Task: estimate the r2SCAN result for BiInGa2S6 in C2/c.
Answer: vib. entropy (50 K) 47 J/(mol K), vib. entropy (100 K) 121 J/(mol K), vib. entropy (200 K) 244 J/(mol K), vib. entropy (298 K) 331 J/(mol K), vib. entropy (600 K) 497 J/(mol K) and vib. entropy (1000 K) 623 J/(mol K)

Task: estimate the r2SCAN result for Ba2Mg3Si4 in C2/m, monoclinic.
Answer: vib. entropy (50 K) 22.5 J/(mol K), vib. entropy (100 K) 81.9 J/(mol K), vib. entropy (200 K) 191.7 J/(mol K), vib. entropy (298 K) 270.9 J/(mol K), vib. entropy (600 K) 420.3 J/(mol K) and vib. entropy (1000 K) 533.7 J/(mol K)

Q: What does r2SCAN+rVV10 give for AgGaSiSe4 in I-4, tetragonal?
A: The vib. entropy (50 K) is 39.9 J/(mol K), the vib. entropy (100 K) is 100.1 J/(mol K), the vib. entropy (200 K) is 190.4 J/(mol K), the vib. entropy (298 K) is 252.7 J/(mol K), the vib. entropy (600 K) is 369.6 J/(mol K) and the vib. entropy (1000 K) is 457.8 J/(mol K).

Task: estimate the r2SCAN result for orthorhombic zinc monoantimonide (ZnSb).
Answer: vib. entropy (50 K) 13.2 J/(mol K), vib. entropy (100 K) 34.6 J/(mol K), vib. entropy (200 K) 64.4 J/(mol K), vib. entropy (298 K) 83.4 J/(mol K), vib. entropy (600 K) 117.6 J/(mol K) and vib. entropy (1000 K) 143.0 J/(mol K)
In experiments on it, the standard entropy is 89.7 J/(mol K) (298 K).

Task: estimate the r2SCAN+rVV10 result for NbS2F2 in P-1, triclinic.
Answer: vib. entropy (50 K) 7.5 J/(mol K), vib. entropy (100 K) 26.5 J/(mol K), vib. entropy (200 K) 71.0 J/(mol K), vib. entropy (298 K) 109.0 J/(mol K), vib. entropy (600 K) 187.5 J/(mol K) and vib. entropy (1000 K) 249.5 J/(mol K)

Task: estimate the r2SCAN result for LiYSiO4 in P2_1/c, monoclinic.
Answer: vib. entropy (50 K) 4.2 J/(mol K), vib. entropy (100 K) 20.3 J/(mol K), vib. entropy (200 K) 65.8 J/(mol K), vib. entropy (298 K) 107.8 J/(mol K), vib. entropy (600 K) 205.8 J/(mol K) and vib. entropy (1000 K) 289.1 J/(mol K)

Q: What does r2SCAN give for half-Heusler NbIrSn?
A: The vib. entropy (50 K) is 8.1 J/(mol K), the vib. entropy (100 K) is 30.9 J/(mol K), the vib. entropy (200 K) is 70.8 J/(mol K), the vib. entropy (298 K) is 98.4 J/(mol K), the vib. entropy (600 K) is 149.1 J/(mol K) and the vib. entropy (1000 K) is 186.9 J/(mol K).

Q: What does r2SCAN give for Ba2BiSbO6 in C2/m, monoclinic?
A: The vib. entropy (50 K) is 35 J/(mol K), the vib. entropy (100 K) is 98 J/(mol K), the vib. entropy (200 K) is 205 J/(mol K), the vib. entropy (298 K) is 284 J/(mol K), the vib. entropy (600 K) is 443 J/(mol K) and the vib. entropy (1000 K) is 567 J/(mol K).

Q: What does r2SCAN give for ZnSnAsP in R3m, rhombohedral?
A: The vib. entropy (50 K) is 18.0 J/(mol K), the vib. entropy (100 K) is 48.4 J/(mol K), the vib. entropy (200 K) is 99.2 J/(mol K), the vib. entropy (298 K) is 134.4 J/(mol K), the vib. entropy (600 K) is 201.2 J/(mol K) and the vib. entropy (1000 K) is 251.6 J/(mol K).

Q: What does r2SCAN give for Ba4HfO6 in R-3c, rhombohedral?
A: The vib. entropy (50 K) is 41 J/(mol K), the vib. entropy (100 K) is 114 J/(mol K), the vib. entropy (200 K) is 238 J/(mol K), the vib. entropy (298 K) is 329 J/(mol K), the vib. entropy (600 K) is 508 J/(mol K) and the vib. entropy (1000 K) is 645 J/(mol K).

Task: estimate the r2SCAN+rVV10 result for Sc2CF2 in P-3m1, trigonal.
Answer: vib. entropy (50 K) 3.0 J/(mol K), vib. entropy (100 K) 16.5 J/(mol K), vib. entropy (200 K) 57.0 J/(mol K), vib. entropy (298 K) 93.0 J/(mol K), vib. entropy (600 K) 170.0 J/(mol K) and vib. entropy (1000 K) 231.5 J/(mol K)

Q: What does r2SCAN give for BiMgO(AsO4) in P-1, triclinic?
A: The vib. entropy (50 K) is 13.6 J/(mol K), the vib. entropy (100 K) is 44.0 J/(mol K), the vib. entropy (200 K) is 107.2 J/(mol K), the vib. entropy (298 K) is 160.8 J/(mol K), the vib. entropy (600 K) is 278.4 J/(mol K) and the vib. entropy (1000 K) is 374.4 J/(mol K).

Task: estimate the r2SCAN result for BaZn2Si2 in I4/mmm, tetragonal.
Answer: vib. entropy (50 K) 18.0 J/(mol K), vib. entropy (100 K) 59.0 J/(mol K), vib. entropy (200 K) 125.0 J/(mol K), vib. entropy (298 K) 170.0 J/(mol K), vib. entropy (600 K) 254.0 J/(mol K) and vib. entropy (1000 K) 317.5 J/(mol K)

Task: estimate the r2SCAN+U result for MnInMoF6 in P-31c, trigonal.
Answer: vib. entropy (50 K) 46.8 J/(mol K), vib. entropy (100 K) 107.1 J/(mol K), vib. entropy (200 K) 207.9 J/(mol K), vib. entropy (298 K) 282.6 J/(mol K), vib. entropy (600 K) 428.4 J/(mol K) and vib. entropy (1000 K) 540.9 J/(mol K)

Task: estimate the r2SCAN+U+rVV10 result for VMoO5 in P4/n.
Answer: vib. entropy (50 K) 9.8 J/(mol K), vib. entropy (100 K) 33.6 J/(mol K), vib. entropy (200 K) 87.5 J/(mol K), vib. entropy (298 K) 133.0 J/(mol K), vib. entropy (600 K) 232.4 J/(mol K) and vib. entropy (1000 K) 315.7 J/(mol K)

Q: What does r2SCAN give for Nb2FeNiSn2 in I-42d, tetragonal?
A: The vib. entropy (50 K) is 11.4 J/(mol K), the vib. entropy (100 K) is 49.2 J/(mol K), the vib. entropy (200 K) is 123.0 J/(mol K), the vib. entropy (298 K) is 176.4 J/(mol K), the vib. entropy (600 K) is 276.6 J/(mol K) and the vib. entropy (1000 K) is 352.2 J/(mol K).